Computed values

- CsBiMoSe5 (space group P1): r2SCAN calculated density 5.06 g cm⁻³, energy relative to the most stable decomposition products 47 meV atom⁻¹, cohesive energy E<sub>c</sub> 3.36 eV per atom
- orthorhombic Fe1 Rb3 S3 (space group Cmce, #64): r2SCAN+rVV10 max. atomic-sphere spin moment m<sub>s</sub> 3.50 μB, altermagnetic stabilisation energy, min E<sub>other</sub> − min E<sub>AM</sub> -143 meV per magnetic atom
- monoclinic La5 N6 Y1 (space group C2/m, #12): r2SCAN m<sub>e</sub>* (2° from [101]) 0.24 m_e, effective electron mass in the b direction 0.25 m_e, m<sub>e</sub>* (2° from [10−1]) 0.30 m_e
- monoclinic Pr1 Rb3 Tb2 Te6 (space group C2/m, #12): r2SCAN+rVV10 hole effective mass along the b axis 0.38 m_e, hole effective mass along the a axis 0.39 m_e, effective hole mass along the ab-plane normal 2.4 m_e
- ScZr2TaO (space group P4/mmm): r2SCAN Fermi-level density of states 0.59 per eV per atom
- NaNpN2 (space group C2/m): r2SCAN compression modulus 81 GPa
- monoclinic Ga1 La1 Se2 (space group P2<sub>1</sub>, #4), biaxial ε<sub>∥</sub> = +2%, (001) plane: HSE06 lowest zone-center optical phonon frequency (negative if imaginary) 55.67 cm^-1
- orthorhombic B3 Be1 O7 Sc1 (space group C222<sub>1</sub>, #20), (010) facet: r2SCAN surface formation energy 1.04 J/m^2
- tetragonal La1 Rh1 Si3 (space group I4mm, #107): r2SCAN distance between the nearest rhodium and silicon atoms 2.38 Å, distance between the nearest lanthanum and silicon atoms 3.14 Å
- monoclinic Hf3 N4 (space group C2/m, #12), Al-on-Hf substitution, 4i position, fractional coordinates 0.23, 0, 0.73: HSE06 (3+/-) level relative to the valence band maximum 0.70 eV, (3+/-) level's depth below the conduction band minimum 1.19 eV
- triclinic As3 Cu1 Ge12 Si16 (space group P1, #1): r2SCAN E<sub>form</sub> 0.03 eV per atom
- trigonal Al3 As1 Sb2 (space group P3m1, #156): LDA V/N 26.3 Å³ per atom
- rhombohedral As2 Gd1 Th1 (space group R-3m, #166): r2SCAN+rVV10 average Bader charge of Gd 1.64 e, average Bader charge of Th 1.89 e, average Bader charge of As -1.77 e
- monoclinic Ca2 Ir1 O6 Ru1 (space group C2/m, #12): r2SCAN largest atomic magnetic moment 1.04 μB, magnetisation μ<sub>0M</sub> 0.00 T, energy by which FM order is favored over the best competing order -25 meV per magnetic atom
- NaNiAsO4 (space group P-1), neutral As vacancy, 42-atom cell: N12-SX computed largest E<sub>g</sub> near the Fermi energy 2.308 eV, computed E<sub>gap</sub> (HOMO-LUMO) 2.308 eV, total spin moment per cell 13 μB, maximum local spin moment 1.721 μB
- cubic F8 Ga1 Tl5 (space group F-43m, #216): r2SCAN E_above_hull 94 meV atom⁻¹, cohesive energy E<sub>c</sub> 3.58 eV per atom, calculated density 6.49 g cm⁻³, formation energy per atom including spin-orbit coupling -2.070 eV per atom
- Sc2Ta3TiFe6 (space group I4mm): PBEsol V/N 13.8 Å³ per atom
- rhombohedral Cl6 Cu2 Na1 Pd1 (space group R-3, #148): r2SCAN site-projected magnetic moment of Cu -0.12 μB, site-projected magnetic moment of Pd 0.85 μB, site-projected magnetic moment of Cl 0.05 μB
- In2S3 (space group R-3c): PBEsol, with the gap widened to HSE06's electronic part of the relative permittivity after widening the bandgap to that of HSE06 7.9, static dielectric constant with the band gap corrected to the HSE06 value 19.3
- monoclinic S3 Sb1 Sc1 (space group P2<sub>1</sub>/m, #11), T = 300 K: r2SCAN+rVV10 intragrain lattice thermal conductivity along a for a grain size of 100 nm 3.0 W m-1 K-1, b-axis lattice thermal conductivity of a single 100 nm grain 5.7 W m-1 K-1, κ<sub>L</sub> ∥ c (within one 100 nm grain) 0.58 W m-1 K-1
- monoclinic F4 Mn1 (space group P2<sub>1</sub>/c, #14): HSE06 computed energy band gap 4.48 eV
- MnCo3N (space group Pm-3m): r2SCAN magnetisation μ<sub>0M</sub> 1.87 T, spin polarisation P(E<sub>F</sub>) -15 %
- monoclinic Ca4 Cr1 Fe3 O10 (space group P2<sub>1</sub>/c, #14): r2SCAN+U elastic shear modulus 62.6 GPa, Young's modulus 164 GPa, Poisson's ratio 0.31, calculated density 4.05 g cm⁻³, hydrostatic bulk modulus 140 GPa, A^U 0.04
- monoclinic Ca1 Ga1 Nb1 O5 (space group C2/c, #15): r2SCAN magnitude of C<sub>Q</sub>(Ga) 13.3 MHz, max. NQR freq. (Ga) 6.79 MHz, electric field gradient V<sub>zz</sub> at Nb 5.80 ×10²¹ V/m², (V<sub>xx</sub> − V<sub>yy</sub>)/V<sub>zz</sub> at the Nb site 0.54, magnitude of C<sub>Q</sub>(Nb) 44.8 MHz, max. NQR freq. (Nb) 7.29 MHz
- monoclinic Ce1 Cl8 Fe2 (space group C2/m, #12): r2SCAN+U+rVV10 magnetic moment 0.00 Bohr magnetons per atom
- InSeS (space group P21/c): r2SCAN+rVV10 calculated density 4.84 g cm⁻³, energy relative to the most stable decomposition products 94 meV atom⁻¹, cohesive energy E<sub>c</sub> 3.33 eV per atom
- trigonal Ni2 P2 V1 (space group P-3m1, #164): r2SCAN distance between the nearest nickel and phosphorus atoms 2.17 Å, distance between the nearest vanadium and phosphorus atoms 2.52 Å
- trigonal As2 Li3 Sc1 (space group P-3m1, #164): vdW-DF2 density of electronic states g(E) within roughly 0.2 eV on either side of the Fermi level 0.057 states/eV per atom
- cubic Bi1 Gd1 Ni1 (space group F-43m, #216), 155Gd Mössbauer effect: r2SCAN Gd Mössbauer isomer shift with respect to a source in SmPd<sub>3</sub> 0.44 mm/s, eQV_zz(Gd) -0.01 mm/s, electric field gradient V<sub>zz</sub> at Gd -0.032 ×10²¹ V/m², (V<sub>xx</sub> − V<sub>yy</sub>)/V<sub>zz</sub> at the Gd site 0.00
- BiAs2PS6 (space group Pm): r2SCAN+D3(BJ) calculated density 4.298 g cm⁻³, mean nearest-neighbour (NN) spacing 2.347 Å, a 11.26 Å, lattice parameter b 3.632 Å, lattice constant c 11.43 Å, β angle of the conventional unit cell 105.8 deg
- GdFeO3 (space group Pnma), at 600 K: r2SCAN+U lattice thermal conductivity 2.9 W m-1 K-1, phonon thermal conductivity of the isotopically pure crystal 3.0 W m-1 K-1, lattice thermal conductivity including grain-boundary scattering (100 nm grains) 2.4 W m-1 K-1, thermal diffusivity due to phonons 0.87 mm²/s, isochoric heat capacity Cv 3.38 MJ/(m³ K), heat-capacity-weighted anharmonic phonon linewidth as a percentage of frequency 5.5
- monoclinic Ge1 La6 S2 Te3 (space group C2/m, #12), (010) facet, d<sub>slab</sub> = 19.3 Å: HSE06 vacuum work function 2.39 eV